DFT-r2SCAN predicts that Sr2B5O9(OH)·H2O (space group P1) has a Kurtz–Perry effective second-harmonic generation coefficient dKP of 0.85 pm/V, a largest nonlinear optical coefficient d with fundamental and second harmonic polarised in the same direction of 1.20 pm/V and a Miller's rule coefficient Δ of 0.194 pm/V.